When Pb2Cd3BaSr2Te8 (C2/m, #12) is calculated with r2SCAN, the electron effective mass m* is 0.17 m₀.
We ran r2SCAN+rVV10 on Sn3PoS8 (R-3m, #166) and found that its electron effective mass m* is 0.46 m₀.
When H6Cd2SeSBr6 (P1, #1) is calculated with r2SCAN+D3(BJ), the electron effective mass m* is 0.31 m₀.
When Ag2HoGdO4 (P-3m1, #164) is calculated with r2SCAN, the electron effective mass m* is 0.63 m₀.
When CdAuI3 (C2/m, #12) is calculated with rVV10, the electron effective mass m* is 0.15 m₀.
We ran PBEsol on Mg2BeHgZn2Te3S3 (P1) and found that its electron effective mass m* is 0.15 m₀.
When α-MnO2 is calculated with optPBE-vdW (remark: not the ground state; doubtful), the electron effective mass m* is 2.64 m₀.
We ran r2SCAN on Be2SrN2 (I4/mcm, #140) and found that its electron effective mass m* is 0.42 m₀.
We ran r2SCAN on Zn2HgMg2Se5 (I-4m2, #119) and found that its electron effective mass m* is 0.15 m₀.
When NbRb3S2Te2 (Fmm2, #42) is calculated with MS1, the electron effective mass m* is 1.11 m₀.
When PtCs2F4Cl2 (I4/mmm, #139) is calculated with r2SCAN, the electron effective mass m* is 0.87 m₀.
When RbBe2F5 (C2) is calculated with r2SCAN+D4, the electron effective mass m* is 0.58 m₀.